DFT results

film of orthorhombic TaIrTe4(001) on tetragonal MnPt(110) / r²SCAN+rVV10 / work of separation (WoS): 1.27 J/m2 / minimum distance across the interface d_min: 2.57 Å / interfacial contact potential: -0.295 eV
P-6m2 NbN(10-10) on Imma BaPbO3(121) / r²SCAN+rVV10 (remark: this method failed a lab check: work of separation) / work of separation (WoS): 1.89 J/m2
film of cubic Ag(100) on tetragonal TiH2(101) / r²SCAN+rVV10 / work of separation (WoS): 1.62 J/m2 / minimum distance across the interface d_min: 1.95 Å / interfacial contact potential: 0.142 eV
film of hexagonal YSi2(10-10) on tetragonal LaSF(001) / r²SCAN+rVV10 (remark: this method failed a lab check: work of separation) / work of separation (WoS): 0.95 J/m2
film of cubic RuSi(100) on cubic MgO(100) / r²SCAN+rVV10 / work of separation (WoS): 0.87 J/m2 / minimum distance across the interface d_min: 1.87 Å / interface dipole: 1.91 eV
film of orthorhombic Rb2ZnCl4(001) on cubic NaF(100) / r²SCAN+rVV10 / work of separation (WoS): 0.216 J/m2 / minimum distance across the interface d_min: 2.89 Å / interface dipole: 0.868 eV
film of orthorhombic Rb2PtS2(011) on trigonal MgCl2(0001) / r²SCAN+rVV10 / work of separation (WoS): 0.221 J/m2 / minimum distance across the interface d_min: 3.40 Å / interface dipole: -0.00365 eV
film of cubic LiCl(100) on orthorhombic FeSe2(010) / r²SCAN+rVV10 / work of separation (WoS): 0.353 J/m2 / minimum distance across the interface d_min: 2.44 Å / interface dipole: -0.765 eV
film of hexagonal GdInO3(10-10) on cubic LaP(100) / r²SCAN+rVV10 / work of separation (WoS): 2.05 J/m2 / minimum distance across the interface d_min: 2.36 Å / interface dipole: -0.699 eV
film of cubic CaF2(110) on monoclinic LaTaO4(100) / r²SCAN+rVV10 / work of separation (WoS): 1.73 J/m2 / minimum distance across the interface d_min: 2.29 Å / interface dipole: -0.75 eV
Mo(110) on MgF2(100) (rutile structure) / r²SCAN+rVV10 (remark: this method failed a lab check: a work of adhesion's change between two substrates) / interfacial cleavage energy: 0.66 J/m2 / work of adhesion (limited to the metal's work of cohesion): 0.66 J/m2 / θc: 144 °
film of rhombohedral RhF3(10-14) on tetragonal Ba2HfS4(001) / r²SCAN+rVV10 / work of separation (WoS): 1.85 J/m2 / minimum distance across the interface d_min: 2.29 Å / interface dipole: 3.41 eV